Computed values

Ti3NbCN3 (P4/mmm, No. 123) | GFN1-xTB (tight binding) | cell volume V (8 atoms) 70.22 Å³
Ba3Sr2Ge2N6 (C2/m) | HSE06 hybrid DFT | conventional cell volume 499.5 Å³ | number of atoms in the cell 26 | volume per atom 19.21 Å³
BaCaZnSn (F-43m, No. 216) | DFT (PBEsol) | unit-cell volume 483.7 Å³ | number of formula units Z 4
BaTh5P4 (P-3m1, No. 164) | DFT (PBEsol) | conventional cell volume 285.1 Å³ | number of formula units Z 1 | volume per atom 28.51 Å³
TaVO5 (I4mm, No. 107) | rev-vdW-DF2 | cell volume 238.1 Å³ | number of atoms in the cell 14
HfZrO4 (P21/c, No. 14) | SCAN | volume of the conventional unit cell 151.6 Å³ | number of atoms in the cell 12
PbMnF6 (R-3, No. 148) | HSE06 hybrid DFT | unit-cell volume (hexagonal axes, Z = 3) 409.2 Å³ | volume per atom 17.05 Å³
LiTaFeSn (F-43m) | r2SCAN meta-GGA | unit cell volume 227.9 Å³ | number of formula units Z 4
Tl6MnTaS8 (P-43m, No. 215) | r2SCAN+rVV10 | volume of the conventional unit cell (16 atoms) 433.0 Å³
calcite-type ScBO3 | SevenNet-l3i5 (machine-learned potential) | unit cell volume (hexagonal axes, Z = 6) 308.4 Å³
Ta3Mo2Rh (P4/mmm, No. 123) | rev-vdW-DF2 | volume of the unit cell (6 atoms) 98.51 Å³
CsLiHgS2 (Cmme, No. 67) | r2SCAN+rVV10 | volume of the unit cell 538.0 Å³ | number of formula units Z 4
InNF (C2/m, No. 12) | rVV10 | unit cell volume (12 atoms) 249.8 Å³
BaCu7Zn5 (Imm2) | r2SCAN meta-GGA | unit cell volume 395.2 Å³ | number of atoms in the cell 26
In3AlN2P2 (P3m1) | MACE-MPA-0 (machine-learned potential) | volume of the conventional unit cell 154.1 Å³ | number of formula units Z 1
PtNi2In4 (R-3m, No. 166) | r2SCAN meta-GGA | conventional cell volume (hexagonal axes) 404.6 Å³ | number of atoms in the cell 21